r2SCAN+rVV10 run on AuSn2Te in R-3m, rhombohedral finished: mean Bader charge on gold atoms = -0.85 e, mean Bader charge on tin atoms = 0.69 e, mean Bader charge on tellurium atoms = -0.54 e
r2SCAN+rVV10 run on Tl2PdSe2 in Pbam, orthorhombic finished: mean Bader charge on thallium atoms = 0.53 e, mean Bader charge on palladium atoms = 0.10 e, mean Bader charge on selenium atoms = -0.58 e
r2SCAN+rVV10 run on CaAu2Sb2 in P21/m finished: mean Bader charge on calcium atoms = 1.47 e, mean Bader charge on gold atoms = -0.72 e, mean Bader charge on antimony atoms = -0.02 e
r2SCAN+rVV10 run on Na4BaP2 in R-3m, rhombohedral finished: mean Bader charge on sodium atoms = 0.77 e, mean Bader charge on barium atoms = 1.29 e, mean Bader charge on phosphorus atoms = -2.18 e
r2SCAN meta-GGA run on KBS4O12Cl4 in Cc, monoclinic finished: mean Bader charge on potassium atoms = 0.93 e, mean Bader charge on boron atoms = 2.45 e, mean Bader charge on sulfur atoms = 3.51 e, mean Bader charge on chlorine atoms = -0.21 e, mean Bader charge on oxygen atoms = -1.38 e
r2SCAN meta-GGA run on Ca2ZrNi9 in R-3m finished: mean Bader charge on calcium atoms = 1.24 e, mean Bader charge on zirconium atoms = 1.72 e, mean Bader charge on nickel atoms = -0.47 e
r2SCAN meta-GGA run on PuRuSi in Pnma, orthorhombic finished: mean Bader charge on plutonium atoms = 1.17 e, mean Bader charge on ruthenium atoms = -1.03 e, mean Bader charge on silicon atoms = -0.14 e
r2SCAN meta-GGA run on ZnInGaS4 in I-4, tetragonal finished: mean Bader charge on zinc atoms = 0.96 e, mean Bader charge on indium atoms = 1.36 e, mean Bader charge on gallium atoms = 1.32 e, mean Bader charge on sulfur atoms = -0.91 e
r2SCAN meta-GGA run on DyCo3P2 in Pmmn, orthorhombic finished: mean Bader charge on dysprosium atoms = 1.61 e, mean Bader charge on cobalt atoms = 0.01 e, mean Bader charge on phosphorus atoms = -0.82 e
r2SCAN meta-GGA run on Mn3PdAl4 in Pmmm, orthorhombic finished: mean Bader charge on manganese atoms = -0.50 e, mean Bader charge on palladium atoms = -2.08 e, mean Bader charge on aluminum atoms = 0.90 e
r2SCAN meta-GGA run on Ba5Nb3O3F20 in P63/m, hexagonal finished: mean Bader charge on barium atoms = 1.76 e, mean Bader charge on niobium atoms = 3.00 e, mean Bader charge on oxygen atoms = -1.06 e, mean Bader charge on fluorine atoms = -0.73 e
r2SCAN meta-GGA run on Sr2Rh3PtAs4 in P-4m2 finished: mean Bader charge on strontium atoms = 1.41 e, mean Bader charge on rhodium atoms = -0.42 e, mean Bader charge on platinum atoms = -0.64 e, mean Bader charge on arsenic atoms = -0.23 e
r2SCAN meta-GGA run on Ti4Au2Zn5 in P2/m, monoclinic finished: mean Bader charge on titanium atoms = 1.12 e, mean Bader charge on gold atoms = -1.15 e, mean Bader charge on zinc atoms = -0.44 e
r2SCAN+rVV10 run on Ba4BiOTe in Cmcm, orthorhombic finished: mean Bader charge on barium atoms = 1.24 e, mean Bader charge on bismuth atoms = -1.92 e, mean Bader charge on oxygen atoms = -1.48 e, mean Bader charge on tellurium atoms = -1.54 e
r2SCAN meta-GGA run on GdLuO3 in Pnma, orthorhombic finished: mean Bader charge on gadolinium atoms = 2.12 e, mean Bader charge on lutetium atoms = 2.16 e, mean Bader charge on oxygen atoms = -1.43 e
r2SCAN+rVV10 run on Sr2ZnAsP in Cmc21, orthorhombic finished: mean Bader charge on strontium atoms = 1.41 e, mean Bader charge on zinc atoms = 0.38 e, mean Bader charge on arsenic atoms = -1.54 e, mean Bader charge on phosphorus atoms = -1.66 e
r2SCAN+rVV10 run on Y4SiTe3 in P2/c, monoclinic finished: mean Bader charge on yttrium atoms = 1.68 e, mean Bader charge on silicon atoms = -2.30 e, mean Bader charge on tellurium atoms = -1.47 e
r2SCAN+rVV10 run on Pd4Te3Br4 in P-1, triclinic finished: mean Bader charge on palladium atoms = 0.09 e, mean Bader charge on tellurium atoms = 0.43 e, mean Bader charge on bromine atoms = -0.41 e
r2SCAN meta-GGA run on LaCuAsF in P4/nmm, tetragonal finished: mean Bader charge on lanthanum atoms = 1.89 e, mean Bader charge on copper atoms = 0.12 e, mean Bader charge on arsenic atoms = -1.16 e, mean Bader charge on fluorine atoms = -0.84 e
r2SCAN meta-GGA run on La5NiGe3 in P63/mcm, hexagonal finished: mean Bader charge on lanthanum atoms = 1.33 e, mean Bader charge on nickel atoms = -1.19 e, mean Bader charge on germanium atoms = -1.82 e
r2SCAN+rVV10 run on C14H10Br3N5O4 in P-1, triclinic finished: mean Bader charge on carbon atoms = 0.57 e, mean Bader charge on hydrogen atoms = 0.39 e, mean Bader charge on oxygen atoms = -1.26 e, mean Bader charge on nitrogen atoms = -1.32 e, mean Bader charge on bromine atoms = -0.07 e
r2SCAN meta-GGA run on Ta5Nb in Cmmm, orthorhombic finished: mean Bader charge on tantalum atoms = -0.03 e, mean Bader charge on niobium atoms = 0.14 e
r2SCAN meta-GGA run on RbCO3 in C2/c finished: mean Bader charge on rubidium atoms = 0.90 e, mean Bader charge on carbon atoms = 2.31 e, mean Bader charge on oxygen atoms = -1.07 e
r2SCAN+U run on BaLa3Ti4O12 in P1 finished: mean Bader charge on barium atoms = 1.54 e, mean Bader charge on lanthanum atoms = 2.14 e, mean Bader charge on titanium atoms = 2.12 e, mean Bader charge on oxygen atoms = -1.37 e
r2SCAN+rVV10 run on Tl3Sc3US8 in R-3m, rhombohedral finished: mean Bader charge on thallium atoms = 0.64 e, mean Bader charge on scandium atoms = 1.87 e, mean Bader charge on uranium atoms = 2.10 e, mean Bader charge on sulfur atoms = -1.20 e
r2SCAN meta-GGA run on TbRu2Ge2 in I4/mmm, tetragonal finished: mean Bader charge on terbium atoms = 1.70 e, mean Bader charge on ruthenium atoms = -0.65 e, mean Bader charge on germanium atoms = -0.20 e
r2SCAN meta-GGA run on MoCr4Ga in F-43m, cubic finished: mean Bader charge on molybdenum atoms = 0.00 e, mean Bader charge on chromium atoms = 0.02 e, mean Bader charge on gallium atoms = -0.07 e
r2SCAN meta-GGA run on Y4Fe2InGe4 in C2/m finished: mean Bader charge on yttrium atoms = 1.59 e, mean Bader charge on iron atoms = 0.00 e, mean Bader charge on indium atoms = -0.64 e, mean Bader charge on germanium atoms = -1.43 e
r2SCAN+U run on CaCuPdF6 in P42nm finished: mean Bader charge on calcium atoms = 1.69 e, mean Bader charge on copper atoms = 1.47 e, mean Bader charge on palladium atoms = 1.33 e, mean Bader charge on fluorine atoms = -0.75 e
r2SCAN meta-GGA run on VMoRh6 in P-6m2 finished: mean Bader charge on vanadium atoms = 1.29 e, mean Bader charge on molybdenum atoms = 1.02 e, mean Bader charge on rhodium atoms = -0.39 e
r2SCAN meta-GGA run on W5NiIr4 in P4/mmm, tetragonal finished: mean Bader charge on tungsten atoms = 0.82 e, mean Bader charge on nickel atoms = -0.49 e, mean Bader charge on iridium atoms = -0.90 e
r2SCAN meta-GGA run on YPd5Al in P4/mmm, tetragonal finished: mean Bader charge on yttrium atoms = 1.73 e, mean Bader charge on palladium atoms = -0.74 e, mean Bader charge on aluminum atoms = 1.98 e